Calculated properties

## VMg2N3 [Cmc21], Mo(V) center, at the chemical potential limit most favorable to the defect
r²SCAN with HSE06 band edges results
remark: further charges may be stable
defect formation energy at mid-gap: 0.10 eV

## MgGeSb2 [I-42d], O(Sb) center, at the chemical potential limit most favorable to the defect
r²SCAN+rVV10 with HSE06 band edges results
defect formation energy at mid-gap: 2.69 eV

## Ca2SrSe3 [P-3m1], N(Se) center, Wyckoff position 2d (1/3, 2/3, 0.82), most favorable growth conditions for the defect
r²SCAN+rVV10 with HSE06 band edges results
defect formation energy at mid-gap: 1.73 eV

## magnesium tantalate [Pbcn], Va(O) center, 8d site (0.08, 0.12, 0.59), growth conditions most favorable to the defect
r²SCAN with HSE06 band edges results
defect formation energy at mid-gap: 0.00 eV

## SrMgB2O5 [P21/c], interstitial O, in the growth that favours it most
r²SCAN with HSE06 band edges results
remark: further charges may be stable
defect formation energy at mid-gap: 1.08 eV

## iridium(III) sulfide [Pbcn], vanadium substituting for Ir, at the chemical potential limit most favorable to the defect
r²SCAN with HSE06 band edges results
defect formation energy at mid-gap: 0.62 eV

## BaTeS3 [Pnma], P(S) center, 8d site (0.12, 0.51, 0.84), growth conditions most favorable to the defect
r²SCAN+rVV10 with HSE06 band edges results
defect formation energy at mid-gap: 3.47 eV

## pseudowollastonite (calcium metasilicate) [C2/c], P(Si) center, Wyckoff position 8f (0.21, 0.46, 0.12), at the chemical potential limit most favorable to the defect
r²SCAN with HSE06 band edges results
defect formation energy at mid-gap: 0.11 eV

## ZnRb2H4 [Pnma], Al(Zn) center, equilibrated with the crystal's decomposition phases
r²SCAN with HSE06 band edges results
defect formation energy at mid-gap: -0.19 eV

## TaInSr2O6 [I4/m], Va(Sr) center, at the chemical potential limit most favorable to the defect
r²SCAN with HSE06 band edges results
remark: The perfect crystal gains by a distortion that a defect or a carrier set off in another calculation, so it is probably unstable at 0 K, and these numbers are for the undistorted form
defect formation energy at mid-gap: 0.03 eV

## ZrGeTe4 [Cmc21], F(Te) center, 4a (0, 0.22, 0.42), allowed μi giving the lowest defect ΔHf
r²SCAN+rVV10 with HSE06 band edges results
remark: further charges may be stable
defect formation energy at mid-gap: 1.41 eV

## Cs(NH3)NH2 [Pnma], C on N's site, site 4c at 0.49 0.25 0.74, in equilibrium with the phases into which the crystal would decompose
r²SCAN with HSE06 band edges results
defect formation energy at mid-gap: 2.27 eV